DFT results

Calculations on CaNiPt3B in Cmmm with DFT (r2SCAN) yield a ρ × λ (worst axis) of 27.9 ×10⁻¹⁶ Ω m².
With DFT (r2SCAN), we obtain for orthorhombic Pd8 Se1 Zn2 in No. 71 a ρ × λ (worst axis) of 20.3 ×10⁻¹⁶ Ω m².
With r2SCAN+rVV10, we obtain for monoclinic Ba8 Ir1 Rh2 in No. 12 a ρ × λ (worst axis) of 66.2 ×10⁻¹⁶ Ω m² and a spin polarization P of the electric current of 9 %.
Calculations on monoclinic Ni1 P1 Ta1 in No. 11 with DFT (r2SCAN) yield a ρ × λ (worst axis) of 27.1 ×10⁻¹⁶ Ω m².
With DFT (r2SCAN), we obtain for Sr4PtAu in P4/mmm a ρ × λ (worst axis) of 25.6 ×10⁻¹⁶ Ω m².
Calculations on tetragonal As2 Ba1 Co1 Ru1 in No. 119 with DFT (r2SCAN) yield a ρ × λ (worst axis) of 41.0 ×10⁻¹⁶ Ω m².
With DFT (r2SCAN), we obtain for hexagonal Ge2 Rh9 Sn3 Y3 in No. 189 a ρ × λ (worst axis) of 87.1 ×10⁻¹⁶ Ω m².
With DFT (r2SCAN), we obtain for monoclinic Cu2 Si4 Sr3 in No. 12 a ρ × λ (worst axis) of 58.2 ×10⁻¹⁶ Ω m².